Computed values

perovskite lanthanum yttriate
functional: r2SCAN
conventional cell volume: 305.4 Å³
number of atoms in the cell: 20
volume per atom: 15.27 Å³

Bi<sub>3</sub>LaTe<sub>6</sub> (#11)
functional: r2SCAN
conventional cell volume: 734.6 Å³
number of atoms in the cell: 20

HgCdSe<sub>2</sub> (#160)
functional: HISS
conventional cell volume (hexagonal axes, 24 atoms): 687.4 Å³
volume per atom: 28.64 Å³

Sb (P63/mmc)
functional: LDA
conventional cell volume: 52.28 Å³
number of atoms in the cell: 2
volume per atom: 26.14 Å³

Al<sub>4</sub>Ru<sub>5</sub>Ce (#12)
functional: r2SCAN
conventional cell volume: 580.0 Å³
number of formula units Z: 4
volume per atom: 14.50 Å³

Cu2AgInP2O8 (C2/m)
functional: PBEsol
conventional cell volume (28 atoms): 341.8 Å³

In<sub>3</sub>Cu<sub>3</sub>Ni<sub>4</sub> (#10)
functional: BLYP
conventional cell volume: 162.3 Å³
number of formula units Z: 1

Cu<sub>2</sub>PtLiTi<sub>8</sub> (#12)
functional: BEEF-vdW
conventional cell volume (24 atoms): 381.3 Å³